We ran HISS on ZrPtGa2 (Cmcm, no. 63) and found that its conventional cell volume (Z = 4) is 265.5 Å³. We ran r²SCAN on NaZn2AlS4 (I-4) and found that its volume of the unit cell (Z = 2) is 337.1 Å³. We ran PBE on Hf3VO8 (P-4m2, no. 115) and found that its cell volume (12 atoms) is 131.4 Å³. When Cd4La3LuPd8 (R-3m, no. 166) is calculated with MS-B86bl, the cell volume (hexagonal axes, 48 atoms) is 1021 Å³. When BaVN2 (Cmce) is calculated with r²SCAN, the cell volume V is 528.6 Å³ and the number of formula units Z is 8. We ran r²SCAN on K3GeO3(NH2) (P-1, no. 2) and found that its unit cell volume (Z = 2) is 295.0 Å³. When LaYRh2 (Pm, no. 6) is calculated with PBEsol, the unit cell volume is 85.96 Å³, the number of atoms in the cell is 4 and the volume per atom is 21.49 Å³. We ran vdW-DF-cx on high quartz (SiO2) and found that its volume of the conventional unit cell (9 atoms) is 125.0 Å³. We ran r2SCAN+rVV10 on Na2SrMgBi2 (Pmc21, no. 26) and found that its cell volume (Z = 2) is 368.6 Å³. We ran r²SCAN on W3NbSi8 (P4/mmm) and found that its unit cell volume is 164.2 Å³ and its number of formula units Z is 1. We ran GFN1-xTB (tight binding) on ordered Ge0.375Si0.625 (P-4m2, no. 115) and found that its volume of the unit cell is 182.7 Å³ and its number of atoms in the cell is 8. We ran r²SCAN on YScSnI2 (P2/m, no. 10) and found that its conventional cell volume (Z = 2) is 345.4 Å³. We ran PET-MAD-S 1.6 (machine-learned potential) on PbSn2ZnTe4 (C2/m, no. 12) and found that its cell volume V is 490.5 Å³ and its number of atoms in the cell is 16. We ran MS1 on ScGeIO6 (P312, no. 149) and found that its unit-cell volume is 119.5 Å³ and its number of atoms in the cell is 9. When ScGaMoO6 (P42nm, no. 102) is calculated with r²SCAN, the unit cell volume (18 atoms) is 198.2 Å³. When CeOs4B4 (P42/n) is calculated with r²SCAN, the unit cell volume is 227.9 Å³ and the number of formula units Z is 2.